First-principles data

formula & symmetry & theory & result & observed \\
\hline
alpha-cristobalite GeO2 & - & DFT-r2SCAN & vibrational entropy S_vib at T = 50 K 5.7 J/(mol K); vibrational entropy S_vib at T = 100 K 16.8 J/(mol K); vibrational entropy S_vib at T = 200 K 39.0 J/(mol K); vibrational entropy S_vib at T = 298 K 57.6 J/(mol K); vibrational entropy S_vib at T = 600 K 99.9 J/(mol K); vibrational entropy S_vib at T = 1000 K 135.3 J/(mol K) & GeO2 (tetragonal, P42/mnm): standard entropy 9.5 cal/(mol K) (298 K) \\
Ba3PdAs & P21/c & r2SCAN+rVV10 & ΔE_hull 39 meV/atom; cohesive energy 3.72 eV/atom; D(EF) 0.39 per eV per atom; band value of the electronic specific heat coefficient 4.60 mJ/(mol K²); crystal density 5.45 g cm⁻³ & - \\